First-principles data

We ran r2SCAN on Er3Os4Ge13 (space group Pm-3n) (remark: 4f levels left out) and found that its energy above hull is 32 meV/atom, its states at Fermi level is 0.32 per eV per atom, its unenhanced Sommerfeld coefficient is 15.0 mJ/(mol K²), its density is 10.08 g/cm³ and its formation energy with spin-orbit coupling is -0.323 eV/atom.

When ScZr3O (space group Pm-3m) is calculated with r2SCAN, the energy above hull is 147 meV/atom, the cohesive energy is 5.94 eV/atom, the states at Fermi level is 1.02 per eV per atom, the unenhanced Sommerfeld coefficient is 12.05 mJ/(mol K²) and the density is 5.90 g/cm³.

We ran r2SCAN on SmZn3 (space group Pnma) and found that its energy above hull is 0.0 meV/atom, its states at Fermi level is 0.48 per eV per atom, its unenhanced Sommerfeld coefficient is 4.52 mJ/(mol K²) and its density is 7.69 g/cm³.

We ran r2SCAN on PdCu2Au2Zn2 (space group C2/m) and found that its energy above hull is 59 meV/atom, its cohesive energy is 3.30 eV/atom, its states at Fermi level is 0.28 per eV per atom, its unenhanced Sommerfeld coefficient is 4.69 mJ/(mol K²), its density is 12.5 g/cm³ and its formation energy with spin-orbit coupling is -0.207 eV/atom.

When Ca2MgPt7P3 (space group I-4m2) is calculated with r2SCAN, the energy above hull is 0.0 meV/atom, the cohesive energy is 5.32 eV/atom, the states at Fermi level is 0.27 per eV per atom, the unenhanced Sommerfeld coefficient is 8.5 mJ/(mol K²), the density is 11.88 g/cm³ and the formation energy with spin-orbit coupling is -0.996 eV/atom.

When NiSn with Zn on 1 of 10 Ni sites is calculated with r2SCAN, the volume change on forming from the elements is -9.85 %, the heat of formation is -0.248 eV/atom and the energy above competing phases is 0.0074 eV/atom.

We ran r²SCAN+rVV10 on Si0.213C0.787:H glass (11 at.% H, density 2.460 g/cm³) (remark: a learned potential made the glass) and found that its vibrational entropy at 300 K is 0.909 k_B per atom and its zero-point energy is 156 meV/atom.

We ran r²SCAN+rVV10 on Cs2CuCl4 (space group Pnma) and found that its vibrational entropy (50 K) is 72.1 J/(mol K), its vibrational entropy (100 K) is 151.2 J/(mol K), its vibrational entropy (200 K) is 254.8 J/(mol K), its vibrational entropy (298 K) is 319.9 J/(mol K), its vibrational entropy (600 K) is 439.6 J/(mol K) and its vibrational entropy (1000 K) is 528.5 J/(mol K).

When PdPt2Se6 (space group P-31m) is calculated with r²SCAN+rVV10, the energy above hull is 1 meV/atom, the cohesive energy is 4.06 eV/atom, the states at Fermi level is 0.25 per eV per atom, the unenhanced Sommerfeld coefficient is 5.31 mJ/(mol K²), the density is 8.77 g/cm³ and the formation energy with spin-orbit coupling is -0.396 eV/atom.

We ran PET-MAD, harmonic, on a structure that the potential relaxed and DFT didn't on Rh2OS2 (space group Pbcn) and found that its ratio of the lowest phonon gap's upper edge to its lower (1 if there is no gap) by a learned potential is 1.21, its zero-point energy by a learned potential is 56.6 meV per atom and its vibrational entropy at 298 K by a learned potential is 100.5 J/(mol K).

When Eu2PdZn (space group Pmc21) is calculated with r2SCAN, the energy above hull is 0.0 meV/atom, the cohesive energy is 3.01 eV/atom, the states at Fermi level is 0.64 per eV per atom, the unenhanced Sommerfeld coefficient is 6.00 mJ/(mol K²) and the density is 7.51 g/cm³.

We ran r2SCAN on LaIrPdSn2 (space group P4/nmm) and found that its energy above hull is 29 meV/atom, its cohesive energy is 5.10 eV/atom, its states at Fermi level is 0.45 per eV per atom, its unenhanced Sommerfeld coefficient is 5.35 mJ/(mol K²), its density is 10.1 g/cm³ and its formation energy with spin-orbit coupling is -0.753 eV/atom.

When HgInPSe (space group R3m) is calculated with r²SCAN+rVV10, the vibrational entropy (50 K) is 36.8 J/(mol K), the vibrational entropy (100 K) is 74.4 J/(mol K), the vibrational entropy (200 K) is 128.4 J/(mol K), the vibrational entropy (298 K) is 164.4 J/(mol K), the vibrational entropy (600 K) is 231.6 J/(mol K) and the vibrational entropy (1000 K) is 282.4 J/(mol K).

Measurements on Ag2Se (P212121) find a cohesive energy of 2.91 eV per atom (heats of formation) and a density of 8 g/cm³. When beta-disilver selenide (Ag2Se) is calculated with r2SCAN, the energy above hull is 0.0 meV/atom, the cohesive energy is 2.89 eV/atom, the states at Fermi level is 0.017 per eV per atom, the unenhanced Sommerfeld coefficient is 0.12 mJ/(mol K²) and the density is 8.11 g/cm³.

When Fe2CoRu5Ga8 (space group I4/mmm) is calculated with PBEsol+DMFT, the electronic heat capacity coefficient γ is 90.61 mJ/(mol K²).

We ran r2SCAN on MoGaAl4 (space group Cmc21) and found that its energy above hull is 104 meV/atom, its cohesive energy is 3.95 eV/atom, its states at Fermi level is 0.28 per eV per atom, its unenhanced Sommerfeld coefficient is 3.96 mJ/(mol K²) and its density is 4.95 g/cm³.

When MgRh2Si (space group Cmcm) is calculated with PBEsol+DMFT, the electronic heat capacity coefficient γ is 4.620 mJ/(mol K²).

When NbVB4 (space group P6/mmm) is calculated with r2SCAN, the energy above hull is 15 meV/atom, the cohesive energy is 6.73 eV/atom, the states at Fermi level is 0.37 per eV per atom, the unenhanced Sommerfeld coefficient is 5.22 mJ/(mol K²) and the density is 6.09 g/cm³.

We ran r2SCAN on CaLaCu3 (space group Cmcm) and found that its energy above hull is 12 meV/atom, its cohesive energy is 3.69 eV/atom, its states at Fermi level is 0.59 per eV per atom, its unenhanced Sommerfeld coefficient is 6.95 mJ/(mol K²) and its density is 5.61 g/cm³.

We ran PBEsol+DMFT on Sc6IrCo (space group I4/mmm) and found that its electronic heat capacity coefficient γ is 37.392 mJ/(mol K²).

When Y12ScIn3 (space group P4/mmm) is calculated with r2SCAN, the energy above hull is 54 meV/atom, the cohesive energy is 4.02 eV/atom, the states at Fermi level is 0.83 per eV per atom, the unenhanced Sommerfeld coefficient is 31.4 mJ/(mol K²) and the density is 5.10 g/cm³.

We ran r2SCAN on Y2In3Sn3 (space group Pmmm) and found that its energy above hull is 27 meV/atom, its cohesive energy is 3.63 eV/atom, its states at Fermi level is 0.43 per eV per atom, its unenhanced Sommerfeld coefficient is 8.16 mJ/(mol K²), its density is 7.21 g/cm³ and its formation energy with spin-orbit coupling is -0.479 eV/atom.

We ran r2SCAN on Ag2InAl (space group P4/mmm) and found that its energy above hull is 74 meV/atom, its cohesive energy is 2.91 eV/atom, its states at Fermi level is 0.29 per eV per atom, its unenhanced Sommerfeld coefficient is 2.68 mJ/(mol K²) and its density is 7.99 g/cm³.

When Er2Rh3Ge5 (space group C2/c) is calculated with r2SCAN, the energy above hull is 9 meV/atom, the states at Fermi level is 0.44 per eV per atom, the unenhanced Sommerfeld coefficient is 10.3 mJ/(mol K²) and the density is 9.58 g/cm³.

When YMg9Zn3 (space group C2/m) is calculated with r2SCAN, the energy above hull is 18 meV/atom, the cohesive energy is 1.95 eV/atom, the states at Fermi level is 0.30 per eV per atom, the unenhanced Sommerfeld coefficient is 9.2 mJ/(mol K²) and the density is 3.12 g/cm³.

We ran PBEsol+DMFT on HfZr2TiN2 (space group Amm2) and found that its electronic heat capacity coefficient γ is 7.872 mJ/(mol K²).

We ran r²SCAN+rVV10 on Mg2In2Bi3 (space group P-1) and found that its energy above hull is 88 meV/atom, its cohesive energy is 2.45 eV/atom, its states at Fermi level is 0.27 per eV per atom, its unenhanced Sommerfeld coefficient is 4.41 mJ/(mol K²), its density is 7.38 g/cm³ and its formation energy with spin-orbit coupling is -0.069 eV/atom.

When Hf2Zr3N4 (space group P-3m1) is calculated with r2SCAN, the energy above hull is 39 meV/atom, the cohesive energy is 7.17 eV/atom, the states at Fermi level is 0.45 per eV per atom, the unenhanced Sommerfeld coefficient is 9.45 mJ/(mol K²), the density is 9.57 g/cm³ and the formation energy with spin-orbit coupling is -1.731 eV/atom.

We ran r2SCAN on Nd2HgO4 (space group C2/m) and found that its vibrational entropy (50 K) is 20.3 J/(mol K), its vibrational entropy (100 K) is 58.8 J/(mol K), its vibrational entropy (200 K) is 128.8 J/(mol K), its vibrational entropy (298 K) is 183.4 J/(mol K), its vibrational entropy (600 K) is 294.0 J/(mol K) and its vibrational entropy (1000 K) is 380.1 J/(mol K).

When MgFeGa (space group I4mm) is calculated with PBEsol+DMFT (remark: not the ground state), the electronic heat capacity coefficient γ is 20.856 mJ/(mol K²).

We ran r2SCAN on MgPt2In2 (space group Pmmn) and found that its energy above hull is 47 meV/atom, its cohesive energy is 4.26 eV/atom, its states at Fermi level is 0.40 per eV per atom, its unenhanced Sommerfeld coefficient is 4.65 mJ/(mol K²), its density is 10.98 g/cm³ and its formation energy with spin-orbit coupling is -0.652 eV/atom.

We ran r2SCAN on KSn4(PO4)3 (space group R3c) and found that its isochoric heat capacity (50 K) is 96 J/(mol K), its isochoric heat capacity (100 K) is 184 J/(mol K), its isochoric heat capacity (200 K) is 288 J/(mol K), its isochoric heat capacity (298 K) is 352 J/(mol K), its isochoric heat capacity (600 K) is 442 J/(mol K) and its isochoric heat capacity (1000 K) is 476 J/(mol K).